## HfNiGa2 (Cmcm)
GAM results
remark: doubtful: it includes the strain energy of another functional's geometry
formation energy per atom: -0.64 eV atom⁻¹

## Cu2Ag2SnSb (P4mm)
r2SCAN+rVV10 results
formation energy per atom: 0.09 eV atom⁻¹

## Ga2Sb2Se3Te3 (P2/m)
HSE06+D3(BJ) results
remark: doubtful: it includes the strain energy of another functional's geometry
formation energy per atom: -0.24 eV atom⁻¹

## PtSn3S8 (P-3m1)
optB88-vdW results
formation energy per atom: -0.45 eV atom⁻¹